* monoclinic C$_2$H$_3$AgClN in No. 11: r2SCAN+D3(BJ) volume of the unit cell (16 atoms) 208.6 Å³